First-principles data

We ran r2SCAN on MgZr$_{4}$Pd in P4/mmm, tetragonal and found that its DOS at E$_{F}$ is 0.78 per eV per atom.

When Ca2CdP2 in Cmc21 is calculated with r2SCAN (remark: without LO-TO splitting), the highest Γ-point phonon frequency is 295 cm-1.

We ran PBEsol on Li$_{3}$RhO$_{4}$ in Cmmm, orthorhombic (+2% biaxial strain parallel to (010), zero out-of-plane strain) and found that its magnetic moment is 0.00 μB per atom.

We ran r2SCAN on ScHf$_{2}$Ru$_{3}$ in P4/mmm, tetragonal and found that its avg. Im ε$_{inter}$ for λ from 800 to 2500 nm is 12.

When Ca$_{4}$Mn$_{4}$Sn$_{3}$Ge in I4mm, tetragonal is calculated with PBEsol (remark: not the ground state), the min. optical phonon freq. at Γ (imag. as negative) is 51.91 cm-1.

We ran GW (G0W0 from HSE06) on KTaF$_{6}$ in P4$_{2}$/mcm, tetragonal and found that its calculated E$_{g}$ is 11.67 eV.

When NiCuAl in Cmcm is calculated with derived from ABINIT (r2SCAN) and from the RPA on formation and cohesion (on r2SCAN's orbitals), the shift in formation energy E$_{f}$ on going from DFT to RPA is 0.032 eV per atom.

We ran r2SCAN on Ba$_{3}$Te$_{4}$O$_{11}$ in P$\bar{1}$, triclinic and found that its rms vibrational amplitude of O in the a direction at 298 K is 0.145 Å, its rms displacement u$_{rms}$ of O along [010] at T = 298 K is 0.144 Å and its square root of the c-axis mean-square displacement (MSD) of O at 298 K is 0.148 Å.

We ran r2SCAN on La6RhIr2Au in R3 and found that its ε″ (interband, 3 eV) is 14 and its ε″ (interband, 5 eV) is 7.2.

When Rh$_{2}$ZrIn in I4/mmm, tetragonal is calculated with r2SCAN, the EFG V$_{zz}$ (Rh) is 0.16 ×10²¹ V/m², the asymmetry parameter of the electric field gradient at Rh is 0.00, the EFG V$_{zz}$ (Zr) is -0.70 ×10²¹ V/m², the asymmetry parameter of the electric field gradient at Zr is 0.00, the magnitude of C$_{Q}$(Zr) is 2.98 MHz and the highest Zr NQR frequency is 0.895 MHz.

When the S 2p core level of Hg$_{4}$TeSe$_{2}$S in I$\bar{4}$2m, tetragonal (reference: 2H-TaS2, in space group 194) is calculated with r2SCAN, the core-electron binding energy (CEBE) measured from the Fermi level is 161.06 eV, the chemical shift of the core level is 0.25 eV, the initial-state term of the binding energy shift ΔE$_{B}$ is 0.53 eV and the core-level shift due to final-state effects is -0.27 eV.

When GeO in Pca21 is calculated with r2SCAN+rVV10, the a is 5.054 Å, the cell length b is 5.269 Å, the unit-cell parameter c is 4.739 Å, the density ρ is 4.665 g/cm3, the mean distance to the closest neighbouring atom is 1.918 Å and the average interlayer distance d is 5.269 Å.

When rhombohedral BiAlO3 in R3c is calculated with HSE06, the calculated E$_{g}$ is 4.14 eV.

When PmZnSbO in P4/nmm, tetragonal is calculated with r2SCAN, the conduction-band effective mass parallel to the ab plane is 0.14 m0 and the effective mass of electrons along the crystallographic c axis is 2.1 m0.

When HoMoO4Br in P-1 is calculated with r2SCAN, the average volume per atom is 17.5 Å³/atom.

When a terbium-for-tellurium substitution (TbTe) in Te$_{2}$SO$_{7}$ in Pmn2$_{1}$, orthorhombic is calculated with r2SCAN+rVV10 with HSE06 band edges, the non-4f unpaired-electron count for net charge +2 is 1, the non-4f unpaired-electron count for net charge +1 is 0.00 and the non-4f unpaired-electron count for net charge -1 is 0.00.

We ran r2SCAN on protoenstatite (MgSiO$_{3}$) and found that its m$_{h}$* along c is 2.1 m0, its hole eff. mass (a direction) is 8.2 m0 and its effective mass of holes in the b direction is 20 m0.

We ran HSE06 on As on Si's site next to interstitial Ni in diamond cubic Si in Fd-3m (remark: As_Si–Ni_i(0) is lower with its parts further apart) and found that its E$_{b}$ for As$_{Si}^{•}$ + Ni$_{i}^{×}$ + e⁻ ⇌ (As$_{Si}$–Ni$_{i}$)$^{×}$ (isolated defects minus complex) is -0.08 eV.

We ran r2SCAN shifted to the HSE06 gap on BaLuCuSe$_{2}$S in Cmcm, orthorhombic and found that its static refractive index n(0) is 2.52, its high-frequency dielectric constant is 6.34, its real part of the complex refractive index at 589 nm is 2.69, its long-wavelength birefringence is 0.059, its birefringence at 589 nm is 0.067 and its photon energy hν at the 1 per micron onset of direct absorption is 2.59 eV.

When BaRhRuO6 in P312 is calculated with r2SCAN, the 1D u$_{rms}$(Ba) at 298 K is 0.101 Å, the 1D u$_{rms}$(Rh) at 298 K is 0.077 Å, the 1D u$_{rms}$(Ru) at 298 K is 0.077 Å and the 1D u$_{rms}$(O) at 298 K is 0.103 Å.

We ran r2SCAN on the silicon–yttrium complex (SiHf–YHf) in ferroelectric orthorhombic HfO$_{2}$ and found that its (−1/0) charge transition level above the VBM is 0.40 eV and its (−3/−1) charge transition level above the VBM is 4.44 eV.

When ZnGa2SeSTe2 in P1 (biaxially strained by -3% in the (100) plane) is calculated with HSE06, the calculated E$_{g}$ is 2.18 eV.

We ran r2SCAN on Pt3Si in Pnma and found that its average volume per atom is 14.8 Å³/atom.

We ran PET-OMat-S (machine-learned potential) on DyMoB$_{4}$ (010) in Pbam, orthorhombic (thickness t = 5.8 Å) and found that its γ$_{surf}$ is 2.45 J/m².